Calculated properties

Crystal & Space group & Method & Remark & ΔH$_f$ [eV per atom] \\
\hline
trigonal scandium tellurate & P321, #150 & r2SCAN meta-GGA & - & -2.70 \\
rhombohedral Ti$_4$ErGd$_3$O$_{14}$ & R$\bar{3}$m, #166 & r2SCAN meta-GGA & - & -3.61 \\
trigonal VMo$_3$Hf$_2$C$_6$ & P3m1, #156 & r2SCAN meta-GGA & - & -0.43 \\
orthorhombic VHf$_3$O$_8$ & Immm, #71 & r2SCAN meta-GGA & - & -3.42 \\
monoclinic UAu$_2$Cs$_2$Te$_4$ & C2/m, #12 & r2SCAN+rVV10 & - & -0.88 \\
trigonal BiB$_2$O$_4$F & P3$_2$, #145 & HSE06 hybrid DFT & - & -2.27 \\
CaGe2O5 & P-1 & r2SCAN meta-GGA & - & -2.27 \\
VTiMoS6 & P3m1 & DFT-LDA & doubtful: it includes the strain energy of another functional's geometry & -1.24 \\
monoclinic ZnCd$_2$Hg$_2$Se$_5$ & C2, #5 & r2SCAN+rVV10 & - & -0.54 \\
triclinic C$_{16}$H$_{14}$CoN$_4$O$_2$S$_2$ & P$\bar{1}$, #2 & r2SCAN+rVV10 & - & -0.09 \\
SnP3 & Pmm2 & DFT-LDA & - & 0.07 \\
monoclinic Ba$_2$AgBr$_5$ & C2/c, #15 & DFT-LDA & doubtful: it includes the strain energy of another functional's geometry & -2.13 \\
tetragonal Zn$_5$Sc$_4$Sr & P4/mmm, #123 & r2SCAN meta-GGA & - & -0.33 \\
monoclinic Sr$_4$PSbCl$_2$ & P2/m, #10 & HSE06 hybrid DFT & - & -1.72 \\
Zr6RuRh & I4/mmm & BLYP & - & -0.39 \\
orthorhombic La$_3$B$_2$N$_4$ & Immm, #71 & r2SCAN+rVV10 & - & -1.57 \\